Computed values

Nb2F5 [Im-3m]
functional: r2SCAN+rVV10
unit cell volume (42 atoms): 542.2 Å³

NiCo2RuSi8 [R3m]
functional: DFT-r2SCAN
unit cell volume (hexagonal axes, Z = 3): 473.7 Å³
volume per atom: 13.16 Å³

Nb2Ta2As4SbP3 [Cm]
functional: SevenNet-l3i5 (machine-learned potential)
unit cell volume: 432.4 Å³
number of atoms in the cell: 24

GaIn4PAs4 [R3m]
functional: PET-MAD-S 1.6 (machine-learned potential)
unit cell volume (hexagonal axes): 802.5 Å³
number of atoms in the cell: 30

InTi2 [P-3m1]
functional: DFT-r2SCAN
unit cell volume (Z = 2): 112.0 Å³

ZnBeTe2 [P-4m2]
functional: DFT-PBEsol
unit cell volume: 99.76 Å³
number of formula units Z: 1
volume per atom: 24.94 Å³

IrO2 [P42/mnm]
functional: MS-B86bl
unit cell volume (6 atoms): 64.77 Å³
volume per atom: 10.79 Å³

SrCaMg4Si2Sn2 [Amm2]
functional: DFT-HSE06
unit cell volume (20 atoms): 494.9 Å³

AlTe [Fm-3m]
functional: SCAN
unit cell volume (8 atoms): 196.7 Å³

Al3NdC3 [P-6m2]
functional: r2SCAN+rVV10
unit cell volume (7 atoms): 90.51 Å³

Zn6CuO7 [R3m]
functional: DFT (LDA)
unit cell volume (hexagonal axes): 479.2 Å³
number of formula units Z: 3

CdZr4 [I4/mmm]
functional: SG4
unit cell volume (10 atoms): 218.5 Å³